Calculated properties

r²SCAN+U run on CuMnTeO6 in Pc, no. 7 finished: principal EFG component Vzz at the Cu site = 24.7 ×10²¹ V/m², electric field gradient asymmetry η at the copper nucleus = 0.39, absolute value of eQV_zz/h at the copper nucleus = 131 MHz, Cu NQR frequency ν_NQR (highest line) = 67.3 MHz, principal EFG component Vzz at the Mn site = -1.81 ×10²¹ V/m², electric field gradient asymmetry η at the manganese nucleus = 0.28
r²SCAN+SOC run on Nb6Cr5Ni in Immm, no. 71, -3.6% uniaxial strain parallel to [001] finished: calculated bandgap energy = 0.00 eV